{"formula": "hexagonal TaSi2", "xc": "DFT (PBEsol)", "unit-cell volume [Å³]": 128.7, "number of formula units Z": 3}
{"formula": "Sr2HfMoN4", "sg": "No. 12", "xc": "SevenNet-l3i5 (machine-learned potential)", "unit-cell volume (16 atoms) [Å³]": 220.9, "volume per atom [Å³]": 13.81}